Calculated properties

r2SCAN+D4 gives AlGeTe3 (No. 162) a magnetic moment per formula unit of 0.00 μB. DFT (PBEsol) predicts that Fe3PtB4 (No. 44) (remark: another spin order may be lower) has a total magnetic moment of 3.43 μB per formula unit. r2SCAN meta-GGA predicts that Rb3TlRu2O8 (P-3m1) has a total magnetization per formula unit of 0.00 μB. r2SCAN+rVV10 gives In4Ge4Si4AsP3 (No. 4) a net magnetic moment of 0.00 μB per formula unit. r2SCAN meta-GGA gives ScTiB4 (No. 191) a magnetic moment of 0.00 μB per formula unit. r2SCAN+U predicts that Zn3Fe14O24 (No. 44) has a magnetic moment of 40.00 μB/formula unit. r2SCAN+rVV10 gives Li2BaGeSe4 (No. 121) a total magnetic moment of 0.00 μB per formula unit. r2SCAN meta-GGA gives CuAl3Sb2Te2 (No. 115) a total spin moment per formula unit of 0.00 μB.